DFT results

HfTaTe [P4/nmm] by r2SCAN+rVV10 → volume of the unit cell (Z = 2) 137.3 Å³